First-principles data

According to r2SCAN meta-GGA, tetragonal Th2Ge [I4/mcm] has a σ_abs/V for a small spherical nanoparticle in water at λ = 400–700 nm of 12 μm²/μm³ and a σ_abs/V for a small spherical nanoparticle in water at λ = 700–1350 nm of 3.6 μm²/μm³.

According to r2SCAN meta-GGA, monoclinic Sc3RhGa3 [C2/m] has a σ_abs/V for a small spherical nanoparticle in water at λ = 400–700 nm of 19 μm²/μm³ and a σ_abs/V for a small spherical nanoparticle in water at λ = 700–1350 nm of 5.7 μm²/μm³.

According to r2SCAN meta-GGA, rhombohedral Sc4Rh2CuAg [R-3m] has a σ_abs/V for a small spherical nanoparticle in water at λ = 400–700 nm of 22 μm²/μm³ and a σ_abs/V for a small spherical nanoparticle in water at λ = 700–1350 nm of 8.7 μm²/μm³.

At the r2SCAN meta-GGA level, tetragonal La2Pd4ZnGe3 [P-4m2] shows a σ_abs/V for a small spherical nanoparticle in water at λ = 400–700 nm of 24 μm²/μm³ and a σ_abs/V for a small spherical nanoparticle in water at λ = 700–1350 nm of 7.0 μm²/μm³.

According to r2SCAN+rVV10, orthorhombic iodine [Immm] has a σ_abs/V for a small spherical nanoparticle in water at λ = 400–700 nm of 8.7 μm²/μm³ and a σ_abs/V for a small spherical nanoparticle in water at λ = 700–1350 nm of 15 μm²/μm³.

According to r2SCAN meta-GGA, Nb2MoMn [Fm-3m] has a σ_abs/V for a small spherical nanoparticle in water at λ = 400–700 nm of 8.4 μm²/μm³ and a σ_abs/V for a small spherical nanoparticle in water at λ = 700–1350 nm of 4.1 μm²/μm³.

At the r2SCAN meta-GGA level, orthorhombic ordered ZrGa0.5Al2.5 [Pbam] shows a σ_abs/V for a small spherical nanoparticle in water at λ = 400–700 nm of 15 μm²/μm³ and a σ_abs/V for a small spherical nanoparticle in water at λ = 700–1350 nm of 6.1 μm²/μm³.

At the r2SCAN+rVV10 level, orthorhombic ordered LaSb0.25P0.75 [Pmmm] shows a σ_abs/V for a small spherical nanoparticle in water at λ = 400–700 nm of 11 μm²/μm³ and a σ_abs/V for a small spherical nanoparticle in water at λ = 700–1350 nm of 4.9 μm²/μm³.

According to r2SCAN meta-GGA, PbLaPaO2 [I4mm] has a σ_abs/V for a small spherical nanoparticle in water at λ = 400–700 nm of 18 μm²/μm³ and a σ_abs/V for a small spherical nanoparticle in water at λ = 700–1350 nm of 8.6 μm²/μm³.

At the r2SCAN meta-GGA level, tetragonal cerium tetraboride [P4/mbm] shows a σ_abs/V for a small spherical nanoparticle in water at λ = 400–700 nm of 16 μm²/μm³ and a σ_abs/V for a small spherical nanoparticle in water at λ = 700–1350 nm of 6.1 μm²/μm³.

According to r2SCAN meta-GGA, TiBiSb [Fmmm] has a σ_abs/V for a small spherical nanoparticle in water at λ = 400–700 nm of 8.1 μm²/μm³ and a σ_abs/V for a small spherical nanoparticle in water at λ = 700–1350 nm of 2.8 μm²/μm³.

According to r2SCAN meta-GGA, Sc12Ni5Ga [Immm] has a σ_abs/V for a small spherical nanoparticle in water at λ = 400–700 nm of 18 μm²/μm³ and a σ_abs/V for a small spherical nanoparticle in water at λ = 700–1350 nm of 5.2 μm²/μm³.